Computed values

| Crystal | Symmetry | Theory | Volume [Å³/atom] |
|---|---|---|---|
| Mn6RuRh | P4/mmm | r2SCAN meta-GGA | 14.0 |